When MnF4 (space group I41md) is calculated with HSE06, the calculated Eg^dir is 3.97 eV.
We ran HSE06 on Ba₃AlN₃ (space group C2/m) and found that its calculated Eg^dir is 2.00 eV, its calculated band gap with SOC is 1.78 eV, its density ρ is 5.91 g/cm^3 and its E_hull (compound itself excluded from the hull) is 99 meV/atom.
We ran HSE06 on TlSnPS₄ (space group Pna2₁) and found that its calculated Eg^dir is 2.22 eV, its calculated band gap with SOC is 2.08 eV and its calculated minimum direct band gap with spin-orbit coupling is 2.08 eV.
We ran HSE06 on Li2CuGeS4 (space group I-42m) and found that its calculated Eg^dir is 0.91 eV.
We ran HSE06 on MgSbF₆ (space group R-3) and found that its calculated Eg^dir is 1.70 eV and its calculated band gap with SOC is 1.29 eV.
When thallic chloride (TlCl₃) (space group C2/m) is calculated with HSE06, the calculated Eg^dir is 3.40 eV, the calculated band gap with SOC is 3.31 eV and the calculated minimum direct band gap with spin-orbit coupling is 3.40 eV.
We ran HSE06 on RaSiO₃ (space group P2₁2₁2₁) and found that its calculated Eg^dir is 5.88 eV, its calculated band gap with SOC is 5.72 eV and its calculated minimum direct band gap with spin-orbit coupling is 5.87 eV.
We ran HSE06 on NiMn₂V₃(PO₄)₆ (space group R3) and found that its calculated Eg^dir is 2.49 eV.
When zinc dinitrate (Zn(NO₃)₂) (space group Pa-3) is calculated with HSE06, the calculated Eg^dir is 5.57 eV and the calculated band gap with SOC is 5.52 eV.
When α-cobaltous iodide (using the Hubbard-U-corrected r2SCAN-rVV10 structure) is calculated with PBE0, the calculated Eg^dir is 3.44 eV.
When RbInTe₂ (space group I4/mcm) is calculated with HSE06, the calculated Eg^dir is 2.17 eV.
We ran HSE06 on K₂FeP₂O₇ (space group P-42₁m) and found that its calculated Eg^dir is 4.26 eV.